Formula, Space group, Functional, Computed band gap Eg [eV]
MgC₂, I4/mmm, GW (G0W0@PBE), 3.24